Simulation summary

LaAuO [R-3m] was studied in r2SCAN meta-GGA, where its unit cell volume (hexagonal axes) equals 382.7 Å³ and its number of formula units Z equals 6. Within r²SCAN+rVV10, Ba3PtSe [P3m1] is found to have a unit cell volume (5 atoms) of 207.2 Å³.